SrBi$_2$Se$_4$ (R$\bar{3}$m)
functional: r2SCAN + spin-orbit coupling
energy separation of the spin-split valence bands: 0.00 meV
valence-band spin-splitting coefficient α: 0.00 eV Å
spin splitting Δ$_{CB}$: 0.00 meV
CB spin-splitting coefficient α: 0.00 eV Å

CsTlNbCl$_6$ (C2/c)
functional: r2SCAN+rVV10
local magnetic moment on Nb: 0.63 Bohr magnetons